compound & symmetry & theory & remark & result \\
\hline
Ta$_2$NbCN$_2$ & P3m1, no. 156 & SevenNet-0 (machine-learned potential) & - & volume of the conventional unit cell 67.76 Å³; number of atoms in the cell 6 \\
CuTiS$_2$ & P$\bar{3}$m1, no. 164 & DFT (PBEsol) & - & volume of the conventional unit cell 58.44 Å³; number of atoms in the cell 4 \\
NbVW2 & Cmmm & r2SCAN meta-GGA & - & volume of the conventional unit cell (Z = 2) 125.4 Å³ \\
Mg$_3$NiSb & Pnma, no. 62 & r2SCAN+rVV10 & - & volume of the conventional unit cell (20 atoms) 400.4 Å³; volume per atom 20.02 Å³ \\
ordered Rb$_{0.25}$K$_{0.5}$Li$_{0.25}$Ge$_{0.5}$Si$_{0.5}$ & Pnma, no. 62 & r2SCAN meta-GGA & - & volume of the conventional unit cell (32 atoms) 952.3 Å³ \\
Ba3Y4Te8 & C2/m & r2SCAN+rVV10 & - & volume of the conventional unit cell (30 atoms) 1104 Å³ \\
LiAlBr4 (lithium tetrabromoaluminate) & #115 & PBE+D3 & - & volume of the conventional unit cell 150.4 Å³; number of formula units Z 1 \\
Ru$_2$Co$_2$PdNi$_3$ & Pmm2, no. 25 & WC & - & volume of the conventional unit cell 94.67 Å³; number of atoms in the cell 8 \\
Mn3Pt & P-4m2 & DFT (PBEsol) & - & volume of the conventional unit cell (4 atoms) 50.39 Å³ \\
CaYPd$_5$P$_2$ & P4/mmm, no. 123 & r2SCAN meta-GGA & - & volume of the conventional unit cell (9 atoms) 150.1 Å³ \\
Ba2SrAl3Ge3H3 & R3 & DFT (PBEsol) & - & volume of the conventional unit cell (hexagonal axes) 721.5 Å³; number of atoms in the cell 36 \\
C6H12CuN6O10 & P-1 & r2SCAN+rVV10 & - & volume of the conventional unit cell (35 atoms) 311.2 Å³ \\
Mn$_2$SeTe & R3m, no. 160 & MACE-MPA-0 (machine-learned potential) & not the ground state & volume of the conventional unit cell (hexagonal axes) 353.7 Å³; number of formula units Z 3 \\
LiBe$_2$(BO$_3$)F$_2$ & C2, no. 5 & r2SCAN meta-GGA & - & volume of the conventional unit cell 383.0 Å³; number of atoms in the cell 36; volume per atom 10.64 Å³ \\
SnGeSi$_{14}$ & Cm, no. 8 & GFN1-xTB (tight binding) & - & volume of the conventional unit cell 723.3 Å³; number of formula units Z 2 \\
Th$_2$Zr$_3$Si$_4$ & P4$_1$2$_1$2, no. 92 & r2SCAN meta-GGA & - & volume of the conventional unit cell 761.0 Å³; number of formula units Z 4; volume per atom 21.14 Å³ \\
ordered Mo$_{0.75}$W$_{0.25}$Au$_2$ & Imm2, no. 44 & MACE-MPA-0 (machine-learned potential) & - & volume of the conventional unit cell (24 atoms) 403.9 Å³ \\
MgCd$_2$Se$_2$S & Cmc2$_1$, no. 36 & r2SCAN+rVV10 & - & volume of the conventional unit cell 632.2 Å³; number of atoms in the cell 24 \\
InAl2N2P & Cm & SevenNet-l3i5 (machine-learned potential) & - & volume of the conventional unit cell (12 atoms) 183.8 Å³ \\
SrAuO$_2$ & R$\bar{3}$m, no. 166 & SevenNet-0 (machine-learned potential) & - & volume of the conventional unit cell (hexagonal axes) 245.8 Å³; number of atoms in the cell 12 \\
PbSi$_2$CGe$_2$ & P3m1, no. 156 & r2SCAN meta-GGA & - & volume of the conventional unit cell 122.3 Å³; number of formula units Z 1; volume per atom 20.39 Å³ \\
LiCu$_3$Al$_4$O$_8$ & C2, no. 5 & SevenNet-l3i5 (machine-learned potential) & - & volume of the conventional unit cell (32 atoms) 375.1 Å³; volume per atom 11.72 Å³ \\
SrRu$_2$O$_6$ & P$\bar{3}$1m, no. 162 & r2SCAN meta-GGA & - & volume of the conventional unit cell (9 atoms) 123.8 Å³ \\
W$_4$MoAl & P4/mmm, no. 123 & HSE06 hybrid DFT & - & volume of the conventional unit cell (Z = 1) 93.15 Å³; volume per atom 15.52 Å³ \\